Simulation summary

According to r2SCAN+rVV10, Rb3TlS3 (C2/m) has a thallium electric field gradient (V$_{zz}$) of 27.3 ×10²¹ V/m² and an EFG asymmetry (Tl) of 0.59. As measured, Sb (R-3m) has a shear modulus of 20.6 GPa and a Young's modulus of 77.9 GPa (as-cast). According to BEEF-vdW, Sb (C2/m) has a Hill-averaged shear modulus G$_H$ of 15.92 GPa and a VRH-averaged elastic modulus E of 39.92 GPa. According to r2SCAN+rVV10, K2ReBr2Cl4 (C2/m) has an effective hole mass parallel to b of 1.4 m0 and a c-axis hole mass m$_h$,c of 1.5 m0. At the r2SCAN shifted to the HSE06 gap + SOC level, WMo$_2$Se$_6$ (P3m1) shows a theoretical excess of the optical onset over the energy gap of 0.29 eV, a direct absorption onset at α = 10 μm⁻¹ of 2.07 eV, a direct absorption coefficient at 589 nm of 11 per μm and an ideal solar cell efficiency for a 0.5 μm thick absorber with direct absorption only of 23.6 %. At the HSE06 hybrid DFT level, oxygen-site arsenic (next to 3 Ca and 3 Mg) in Ca$_2$MgO$_3$ (P-3m1) (site fraction 1/12) shows a unit-cell edge length a of 3.403 angstrom, a c lattice constant of 8.074 angstrom, a ⟨d⟩ from the doped site to its 6 NNs of 2.579 angstrom and a lattice volume change on a per-atom basis of 10.18 %. According to r2SCAN meta-GGA, HfTi$_2$Cu$_4$Si$_4$ (Imm2) has a unit-cell edge length a of 3.832 angstrom, a unit cell dimension b of 6.281 angstrom, a c lattice constant of 12.70 angstrom, a mass density of 6.963 g/cm³, a mean nearest-neighbour distance of 2.416 angstrom and a minimum distance from Cu to its nearest neighbors of 2.267 angstrom. At the HSE06 hybrid DFT level, aluminum-site silicon in θ-Al$_2$O$_3$ (C2/m) shows a (1+/1-) level relative to the valence band maximum of 6.18 eV and a (1+/1-) level's depth below the conduction band minimum of 0.38 eV. According to Boltzmann equation in r2SCAN, K$_2$SiAs$_2$ (Ibam) (temperature: 100) has a BTE-calculated mean phonon thermal conductivity κ$_{ph}$ at 100 K using the r²SCAN functional of 4.82 W/(m·K), a minimum over directions of the lattice thermal conductivity κ$_l$ at 100 K from r2SCAN Boltzmann transport of 2.67 W/(m·K), a ratio of maximum to minimum directional lattice thermal conductivity at 100 K from the Boltzmann transport equation with the r2SCAN functional of 3.03, an average relative linewidth ⟨Γ/ω⟩ at 100 K from the r2SCAN phonon Boltzmann equation of 0.78 % and a fraction of the phonon thermal conductivity carried by interband tunneling at 100 K (r2SCAN BTE) of 1.18 %.